Simulation summary

Calculations on the (100) face of murdochite-type Ni6MnO8 in #225 (terminated by Ni2MnO4 over O, from the bulk band edges) with HSE06 yield a surface ionization energy of 6.5 eV.
With AM05, we obtain for the Te_S defect (next to 2 Sn and 1 Ti) in a sheet of TiSn3S2Se6 (with 12.5% tellurium) an ionization energy of 5.9 eV.
Calculations on the (10-1) face of monoclinic YO(OH) (yttrium oxyhydroxide) in #11 (terminated by H over O, from the bulk band edges) with r²SCAN yield a surface ionization energy of 5.7 eV.
Calculations on the (001) face of orthorhombic K2Ag2GeS4 in #70 (10.4 Å thick film) with HSE06 yield a surface ionization energy of 5.6 eV.
Calculations on the (010) face of monoclinic In2Se3 (indium(III) selenide) in #9 (terminated by InSe2 over Se, from the bulk band edges) with r2SCAN+rVV10 yield a surface ionization energy of 5.6 eV.
Calculations on the (111) face of monoclinic Ag2CdSnSeS3 in #8 (terminated by S over Sn, from the bulk band edges) with r2SCAN+rVV10 yield a surface ionization energy of 5.6 eV.
With r²SCAN, we obtain for the (100) face of orthorhombic Pb4Ti2Ta2O13 in #20 a surface ionization energy of 5.7 eV.
With r2SCAN+D4, we obtain for the (100) face of tetragonal ordered Mg0.5Cd0.5S in #115 (18.3 Å thick film) a surface ionization energy of 6.3 eV.